DFT results

Within PBEsol, ZrCrN2 [#166] is found to have a conventional cell volume (hexagonal axes, Z = 3) of 120.4 Å³ and a volume per atom of 10.03 Å³.

antifluorite dipotassium oxide was studied in PBE+D3, where its volume of the conventional unit cell equals 257.6 Å³ and its number of atoms in the cell equals 12.

Within PET-OMAD-S (machine-learned potential), GaB5P6 [Cm] is found to have a unit cell volume (24 atoms) of 306.1 Å³.

Within PBEsol, ordered MgSi0.5Sn0.5 [#139] is found to have a unit cell volume (8 atoms) of 161.5 Å³.

Within r2SCAN, MnCoRhSn [#47] (remark: doubtful: it relaxed to a cell whose proportions differ from the given one's by over 8%) is found to have a volume of the conventional unit cell of 58.42 Å³ and a number of formula units Z of 1.

Ba2SrSnO [#123] was studied in MACE-MPA-0 (machine-learned potential), where its volume of the unit cell equals 157.8 Å³ and its number of atoms in the cell equals 5.

Within PBEsol, Ga2SbB2P5 [#8] is found to have a cell volume V of 377.9 Å³ and a number of atoms in the cell of 20.

Within SCAN, ScTaAl4 [#216] is found to have a unit cell volume (Z = 4) of 394.8 Å³ and a volume per atom of 16.45 Å³.

Ga4B2N3Sb3 [#8] was studied in r2SCAN, where its volume of the conventional unit cell (Z = 2) equals 407.9 Å³.

Within r2SCAN, CsRbLi2O2 [#71] is found to have a volume of the conventional unit cell of 552.5 Å³ and a number of formula units Z of 4.

Within r2SCAN+rVV10, FeHfNS2 [#164] is found to have a conventional cell volume of 172.8 Å³, a number of atoms in the cell of 10 and a volume per atom of 17.28 Å³.

Within r2SCAN, TiW3B4 [#25] is found to have a volume of the conventional unit cell (Z = 1) of 82.24 Å³.

Within r2SCAN, Mn2Be [I4/mcm] is found to have a volume of the unit cell of 140.3 Å³, a number of formula units Z of 4 and a volume per atom of 11.69 Å³.

lanthanum yttrium oxide (LaYO3) [#10] was studied in SevenNet-l3i5 (machine-learned potential), where its unit cell volume equals 153.4 Å³ and its number of formula units Z equals 2.

Within r2SCAN, Ta2WRu [F-43m] is found to have a unit cell volume of 259.5 Å³ and a number of formula units Z of 4.

Within rigid-ion Morse (force field), Mg2SiO4 [Fd-3m] is found to have a unit cell volume (56 atoms) of 542.0 Å³.

Within BLYP, Rb3ScCl6 [#225] is found to have a unit-cell volume of 1412 Å³ and a number of formula units Z of 4.

Within r2SCAN, lithium orthothiophosphate (Li3PS4) [#26] is found to have a cell volume V of 627.2 Å³ and a number of atoms in the cell of 32.

Within MACE-MPA-0+D3(BJ) (machine-learned potential), lanthanum niobate (LaNbO4) [#13] is found to have a unit cell volume (Z = 2) of 166.1 Å³ and a volume per atom of 13.84 Å³.

TiTa2Nb [#225] was studied in r2SCAN, where its cell volume equals 285.8 Å³ and its number of formula units Z equals 4.

Ti9SnS16 [#164] was studied in r2SCAN, where its unit cell volume (Z = 1) equals 520.5 Å³.

Within MACE-MPA-0 (machine-learned potential), BaCuBiS3 [#11] is found to have a unit-cell volume (12 atoms) of 312.5 Å³.

Within r2SCAN+U, PdMoF8 [#46] is found to have a cell volume V (Z = 4) of 613.6 Å³ and a volume per atom of 15.34 Å³.

LiBi [P4/mmm] was studied in PW91, where its unit cell volume equals 48.40 Å³ and its number of formula units Z equals 1.